WMo2Co2 (I4mm), (110) slab, thickness t = 10.9 Å by r2SCAN+rVV10 (remark: doubtful: it includes the strain energy of another functional's geometry) -> surface energy σ 3.23 J/m²
SrPtIn4 (Cmcm) by r²SCAN -> number of 5d electrons per platinum atom in filled states 9.1, band center ε_5d − E_F of occupied Pt states -3.44 eV, number of 5s electrons per indium atom in filled states 1.2, band center ε_5s − E_F of occupied In states -5.43 eV, number of 5p electrons per indium atom in filled states 2.1, band center ε_5p − E_F of occupied In states -2.96 eV
olivine-type LiScSiO4 by r²SCAN (remark: without LO-TO splitting) -> ω_max(Γ) 1056 1/cm
Ba2SiGeO6 (P21) by evGW@r2SCAN -> calculated lowest direct band-gap energy E_dir 7.364 eV
Cu2AgAu6 (C2/m) by r²SCAN (remark: metallic, and in good metals electrons carry most of the heat) -> bulk/shear modulus ratio 6.88, v_l 3.30 km s⁻¹, v_t 1.15 km s⁻¹, average sound velocity 1.31 km s⁻¹, θ_Debye 154 K, κ_ph,min 0.49 W/m-K
ZrCoP (Pnma) by r2SCAN+rVV10 -> density 7.32 g/cm3, energy above the lowest-energy combination of other phases -75 meV/atom, cohesive energy 6.01 eV per atom, electronic DOS g(E_F) 0.14 per eV per atom
BaAgAs (P63/mmc), vacant Ba site by r2SCAN+rVV10 with HSE06 band edges -> (0/-) CTL above the VBM 0.01 eV, (0/-) CTL below the CBM 0.68 eV, (-/2-) CTL above the VBM 0.02 eV, (-/2-) CTL below the CBM 0.67 eV
AgAlSeS (Cc), (110) slab, terminated by Ag over Se, from the bulk band edges by HSE -> E_vac − E_VBM 6.35 eV
C2H12FeN10O6 (P-1) by r2SCAN+rVV10 -> C44 10.4 GPa, C55 22.7 GPa, C66 15.4 GPa, C14 1.4 GPa, C15 -9.6 GPa, C16 -23.4 GPa
SiAs (Cmc21) by r2SCAN+rVV10 -> CBM effective mass 0.40 mₑ
Al2Si2O5(OH)4 (Cc) by r2SCAN+rVV10 shifted to the HSE06 gap -> absorption threshold for vertical transitions at α = 1 μm⁻¹ 7.28 eV, calculated excess of the optical onset over the energy gap 0.21 eV, absorption threshold for vertical transitions at α = 10 μm⁻¹ 9.21 eV, absorption coefficient at 589 nm from direct transitions 0.00 per μm, ideal solar conversion efficiency of a 0.5 micron thick PV cell without phonon-assisted absorption 0.0 %
Nb3Rh4Cu (Pmma) by r²SCAN -> mean Bader basin volume V_Bader of Nb 13.1 Å^3, mean Bader basin volume V_Bader of Rh 17.0 Å^3, mean Bader basin volume V_Bader of Cu 11.9 Å^3